Calculated properties

Calculations on monoclinic Ba2BiSbO6 with DFT-PBEsol yield a unit cell volume of 311.0 Å³ and a number of atoms in the cell of 20.

Calculations on K2Ba3Sr3 (space group R3m) with DFT-PBE yield a conventional cell volume (hexagonal axes) of 1502 Å³ and a number of atoms in the cell of 24.

Calculations on SrAgAl (space group C2/m) with DFT-r2SCAN yield a unit-cell volume of 610.6 Å³ and a number of atoms in the cell of 24.

With MACE-MPA-0 (machine-learned potential), we obtain for ZnLaSn (space group No. 129) a conventional cell volume of 157.8 Å³, a number of atoms in the cell of 6 and a volume per atom of 26.29 Å³.

Calculations on AuCuSn (space group No. 44) with DFT (LDA) (remark: doubtful: it relaxed to a cell whose proportions differ from the given one's by over 8%) yield a cell volume (6 atoms) of 108.8 Å³.

With DFT-HSE06, we obtain for MgHgSi2As4 (space group No. 82) a unit cell volume (16 atoms) of 378.7 Å³.

Calculations on Ca3ZnO4 (space group No. 215) with DFT-PBE (remark: doubtful) yield a unit cell volume of 131.5 Å³ and a number of atoms in the cell of 8.

Calculations on TlAlF4 (space group P4/mmm) with DFT-r2SCAN yield a cell volume (6 atoms) of 83.59 Å³.

Calculations on alpha-Gd2S3 with DFT-HSE06 yield a unit cell volume (Z = 4) of 443.6 Å³ and a volume per atom of 22.18 Å³.

With MACE-MPA-0 (machine-learned potential), we obtain for CaCd2O3 (space group No. 164) a cell volume V (Z = 1) of 82.36 Å³.

With DFT-PBE, we obtain for hexagonal HfB2 a unit-cell volume of 29.88 Å³ and a number of atoms in the cell of 3.

Calculations on CoO (space group P42/mmc) with MACE-MPA-0 (machine-learned potential) yield a cell volume V (4 atoms) of 46.11 Å³ and a volume per atom of 11.53 Å³.